DFT results

| Compound | Space group | System | Theory | Remark | Result |
|---|---|---|---|---|---|
| 4H-SiC | P63mc | As on Si's site next to S on C's site | DFT-r2SCAN | - | binding energy (positive if they attract) (As_Si(+1) + S_C(+2) → As_Si–S_C(+3)) -1.48 eV; binding energy (positive if they attract) (As_Si(+1) + S_C(+1) → As_Si–S_C(+2)) -0.32 eV; binding energy (positive if they attract) (As_Si(+1) + S_C(0) → As_Si–S_C(+1)) 0.96 eV |
| monoclinic hafnia | - | Ti_{Hf}–Ba_{Hf} complex | DFT-r2SCAN | the host may rearrange around Ba_Hf–Ti_Hf(0); the host may rearrange around Ba_Hf(0) | binding energy (positive if they attract) (Ba_Hf(0) + Ti_Hf(0) → Ba_Hf–Ti_Hf(0)) 1.00 eV |
| beta-Ga2O3 | C2/m | Al on Ga's site next to S on O's site | PBE0 | the host may rearrange around Al_Ga–S_O(+4); S_O(+4) may not be converged; the host may rearrange around S_O(+4) | binding energy (positive if they attract) (Al_Ga(0) + S_O(+4) → Al_Ga–S_O(+4)) 0.01 eV |
| h-boron nitride | - | H_{i}–Mg_{B} complex | DFT-HSE06 | - | binding energy (positive if they attract) (Mg_B(0) + H_i(+1) → Mg_B–H_i(+1)) 2.33 eV; binding energy (positive if they attract) (Mg_B(-1) + H_i(+1) → Mg_B–H_i(0)) 3.47 eV; binding energy (positive if they attract) (Mg_B(-1) + H_i(-1) → Mg_B–H_i(-2)) -0.32 eV |
| w-aluminum nitride | - | V_{Al}–O_{N} complex | PBE0 | v_Al can rearrange into a lower defect | binding energy (positive if they attract) (O_N(+1) + v_Al(0) → O_N–v_Al(+1)) 1.32 eV; binding energy (positive if they attract) (O_N(+1) + v_Al(-1) → O_N–v_Al(0)) 2.15 eV; binding energy (positive if they attract) (O_N(+1) + v_Al(-2) → O_N–v_Al(-1)) 2.60 eV; binding energy (positive if they attract) (O_N(+1) + v_Al(-3) → O_N–v_Al(-2)) 3.02 eV |
| molybdenite (molybdenum disulphide) | P63/mmc, #194 | V_{Mo}–Se_{S} complex | DFT-HSE06 | - | binding energy (positive if they attract) (Se_S(0) + v_Mo(0) → Se_S–v_Mo(0)) 0.18 eV; binding energy (positive if they attract) (Se_S(0) + v_Mo(-1) → Se_S–v_Mo(-1)) 0.13 eV; binding energy (positive if they attract) (Se_S(0) + v_Mo(-2) → Se_S–v_Mo(-2)) 0.15 eV |
| bixbyite In2O3 | Ia-3 | vacancy of O next to interstitial H | DFT-r2SCAN | - | binding energy (positive if they attract) (v_O(+2) + H_i(+1) → v_O–H_i(+3)) -0.56 eV |
| monoclinic zirconium dioxide | - | O_{i}–Si_{Zr} complex | DFT-r2SCAN | - | binding energy (positive if they attract) (Si_Zr(0) + O_i(+1) → Si_Zr–O_i(+1)) 0.96 eV; binding energy (positive if they attract) (Si_Zr(0) + O_i(0) → Si_Zr–O_i(0)) 0.66 eV; binding energy (positive if they attract) (Si_Zr(0) + O_i(-2) → Si_Zr–O_i(-2)) 0.93 eV |
| c-silicon | - | N_{i}–H_{i} complex | DFT-HSE06 | - | binding energy (positive if they attract) (H_i(+1) + N_i(-1) → H_i–N_i(0)) 2.74 eV |
| alpha-quartz SiO2 | P3221 | Zr on Si's site next to a vacancy of Si | DFT-HSE06 | a lower state of Zr_Si–v_Si(+1) may be missing; Zr_Si–v_Si can rearrange into a lower defect | binding energy (positive if they attract) (Fermi level at the valence band's top) 3.56 eV |
| cubic yttria | Ia-3, #206 | N_{O}–Ge_{Y} complex | DFT-r2SCAN | Ge_Y–N_O(+5) may not be converged | binding energy (positive if they attract) (Ge_Y(+1) + N_O(+4) → Ge_Y–N_O(+5)) 0.08 eV |
| 2H-tungsten disulphide | P63/mmc, #194 | V_{S}–Nb_{W} complex | DFT-HSE06 | - | binding energy (positive if they attract) (Fermi level at the valence band's top) 0.09 eV; binding energy (positive if they attract) (Fermi level at mid-gap) 0.09 eV; binding energy (positive if they attract) (Fermi level at the conduction band's bottom) -0.33 eV; binding energy (positive if they attract) (between neutral defects) 0.09 eV |
| beta-silicon nitride | P63/m, #176 | Hf_{Si}–B_{Si} complex | DFT-r2SCAN | some electrons of B_Si–Hf_Si(-2) may be the host's own | binding energy (positive if they attract) (B_Si(-1) + Hf_Si(-1) → B_Si–Hf_Si(-2)) -0.04 eV |
| 2H-tungsten diselenide | - | H_{i}–N_{Se} complex | DFT-r2SCAN | - | binding energy (positive if they attract) (N_Se(-1) + H_i(+1) → N_Se–H_i(0)) 2.08 eV |
| zinc-blende gallium antimonide | - | V_{Ga}–Be_{Ga} complex | DFT-HSE06 | Be_Ga–v_Ga can rearrange into a lower defect | binding energy (positive if they attract) (Fermi level at mid-gap) -0.37 eV; binding energy (positive if they attract) (Fermi level at the conduction band's bottom) -0.73 eV |
| alpha-Al2O3 | R-3c | Mg on Al's site next to a vacancy of Al | DFT-r2SCAN | Mg_Al–v_Al(-4) may not be converged; Mg_Al–v_Al can rearrange into a lower defect; v_Al can rearrange into a lower defect | binding energy (positive if they attract) (Mg_Al(-1) + v_Al(-3) → Mg_Al–v_Al(-4)) -1.15 eV |
| cubic carbon | Fd-3m, #227 | H_{i}–Sn_{C} complex | DFT-HSE06 | - | binding energy (positive if they attract) (Sn_C(0) + H_i(+1) → Sn_C–H_i(+1)) 1.05 eV; binding energy (positive if they attract) (Sn_C(0) + H_i(0) → Sn_C–H_i(0)) -0.25 eV; binding energy (positive if they attract) (Sn_C(0) + H_i(-1) → Sn_C–H_i(-1)) -0.10 eV |
| monoclinic IGZO | P2/m, #10 | V_{In}–Mg_{Zn} complex, chemically ordered alloy | DFT-r2SCAN | Mg_Zn–v_In(-3) can rearrange into a lower defect; Mg_Zn–v_In can rearrange into a lower defect | binding energy (positive if they attract) (Mg_Zn(0) + v_In(-3) → Mg_Zn–v_In(-3)) -0.04 eV |
| wurtzite gallium(III) nitride | - | Li_{i}–Al_{Ga} complex | DFT-HSE06 | - | binding energy (positive if they attract) (Al_Ga(0) + Li_i(+1) → Al_Ga–Li_i(+1)) 0.00 eV |
| rutile germania | P42/mnm, #136 | H_{i}–V_{Ge} complex | DFT-r2SCAN | v_Ge–H_i can rearrange into a lower defect; v_Ge(-4) may not be converged; v_Ge can rearrange into a lower defect | binding energy (positive if they attract) (v_Ge(-4) + H_i(+1) → v_Ge–H_i(-3)) 3.47 eV |
| zinc-blende gallium(III) arsenide | F-43m, #216 | Li_{i}–C_{As} complex | DFT-HSE06 | - | binding energy (positive if they attract) (C_As(-1) + Li_i(+1) → C_As–Li_i(0)) 0.25 eV |
| Si2N2O | Cmc21 | F on O's site next to interstitial H | DFT-HSE06 | the host may rearrange around F_O–H_i(0) | binding energy (positive if they attract) (Fermi level at mid-gap) 1.84 eV |
| ZrSiO4 | I41/amd | Al on Si's site next to P on Si's site | DFT-HSE06 | - | binding energy (positive if they attract) (Fermi level at the valence band's top) -0.15 eV; binding energy (positive if they attract) (Fermi level at mid-gap) 0.26 eV; binding energy (positive if they attract) (between neutral defects) 5.62 eV |
| wurtzite ZnO | P63mc | Al on Zn's site next to Sn on Zn's site | DFT-HSE06 | - | binding energy (positive if they attract) (Fermi level at the valence band's top) -0.78 eV; binding energy (positive if they attract) (Fermi level at mid-gap) -0.78 eV; binding energy (positive if they attract) (Fermi level at the conduction band's bottom) 0.05 eV; binding energy (positive if they attract) (between neutral defects) 0.05 eV |
| diamond-cubic Ge | Fd-3m | Al on Ge's site next to interstitial F | DFT-HSE06 | - | binding energy (positive if they attract) (Al_Ge(-1) + F_i(+1) → Al_Ge–F_i(0)) 1.22 eV; binding energy (positive if they attract) (Al_Ge(-1) + F_i(-1) → Al_Ge–F_i(-2)) 0.33 eV |
| rutile SnO2 | P42/mnm | F on O's site next to N on O's site | DFT-r2SCAN | F_O–N_O(+5) may not be converged; the host may rearrange around F_O–N_O(+5); N_O(+4) may not be converged; the host may rearrange around N_O(+4) | binding energy (positive if they attract) (F_O(+1) + N_O(+4) → F_O–N_O(+5)) -0.97 eV |
| ordered Hf0.5Zr0.5O2 | Pc, #7 | V_{Hf}–Ta_{Hf} complex, chemically ordered alloy | DFT-HSE06 | the host may rearrange around Ta_Hf–v_Hf(+1); v_Hf(0) can rearrange into a lower defect; the host may rearrange around v_Hf(0); v_Hf can rearrange into a lower defect | binding energy (positive if they attract) (Fermi level at the host's own trapped hole's level) 0.33 eV |